Simulation summary

DFT (r2SCAN) gives ordered Au$_{7}$Sn$_{0.5}$Ge$_{0.5}$ (Amm2, No. 38) an E$_{form}$ of 0.05 eV atom⁻¹.